First-principles data

Task: estimate the AM05+U result for BaNiO3 in Pm-3m (remark: doubtful).
Answer: conventional cell volume (Z = 1) 60.21 Å³

Task: estimate the GGA-PBEsol result for HfZrMoIr in F-43m.
Answer: conventional cell volume (16 atoms) 276.1 Å³

Q: What does MACE-MPA-0 (machine-learned potential) give for CaPbRu2O6 in I-42m?
A: The conventional cell volume (20 atoms) is 246.9 Å³.

Q: What does r²SCAN give for Fe3Ir8 in C2/m (remark: doubtful)?
A: The conventional cell volume is 302.2 Å³ and the number of atoms in the cell is 22.

Task: estimate the r²SCAN result for CaAgAlF6 in P-31c.
Answer: conventional cell volume (18 atoms) 239.8 Å³ and volume per atom 13.32 Å³

Q: What does HSE give for Mg2AsH in R-3m?
A: The conventional cell volume (hexagonal axes, Z = 3) is 186.7 Å³.

Q: What does r²SCAN give for Ti2Ag in I4/mmm?
A: The conventional cell volume is 102.5 Å³, the number of atoms in the cell is 6 and the volume per atom is 17.08 Å³.

Q: What does r²SCAN give for ScAlN2 in P3m1?
A: The conventional cell volume is 99.07 Å³ and the number of formula units Z is 2.

Task: estimate the GGA-PBE result for Sr2TiHfO6 in I4/m.
Answer: conventional cell volume 261.0 Å³ and number of formula units Z 2

Task: estimate the r²SCAN result for Hf3Re2Au in P4/mmm.
Answer: conventional cell volume (Z = 1) 108.7 Å³ and volume per atom 18.12 Å³

Q: What does GGA-PBEsol give for NbVB in P3m1?
A: The conventional cell volume (Z = 1) is 38.34 Å³.

Task: estimate the GGA-PBEsol result for Ga5AlAs5Bi in P3m1.
Answer: conventional cell volume (12 atoms) 289.1 Å³ and volume per atom 24.09 Å³